## Ag3B6O10I [R3m, No. 160], gap: HSE06, wavelength: 532, thickness: 500
r²SCAN with independent particles and HSE06's gap, at 532 nm results
refractive index at 532 nm, if that lies below the direct gap: 1.90
birefringence at 532 nm, if that lies below the direct gap: 0.094